HSE06 predicts that Cu3AgSb4 (space group Cm) (remark: doubtful: it includes the strain energy of another functional's geometry) has an enthalpy of mixing ΔH_mix from the Cmcm end members AgSb and CuSb of 18.00 meV atom⁻¹.